Simulation summary

compound  space group  theory  result
La4CBi2  I4/mmm  r2SCAN+rVV10  spectral position of the reflectivity minimum 410 nm; reflectivity at the dip 35 %
C14H11NO  P-1  r2SCAN+rVV10 shifted to the HSE06 gap  refractive index at 589 nm at 38° to the c axis 1.64; refractive index at 589 nm in a direction 51° from the b axis 1.97; refractive index at 589 nm in a direction 48° from the b axis 2.03
CsSiH  P21/m  GGA-PBEsol  volume per atom 25.5 A^3/atom
LaLu5WO12  P1  PET-OMAD-S (machine-learned potential)  modulus of rigidity (Hill average) 49.23 GPa; isotropic Young's modulus in the Voigt–Reuss–Hill (VRH) scheme 127.2 GPa; VRH Poisson's ratio 0.292; longitudinal wave velocity of the polycrystalline aggregate 4.316 km s⁻¹; polycrystalline transverse sound velocity 2.341 km s⁻¹; θD from elastic constants 326.4 K